{"compound": "rock salt RbF", "space_group": "Fm-3m", "method": "the Wannier-Mott model (on r2SCAN's masses and permittivity)", "Wannier–Mott exciton Rydberg energy Ry* [eV]": 1.390, "Wannier-Mott exciton radius [Å]": 2.6}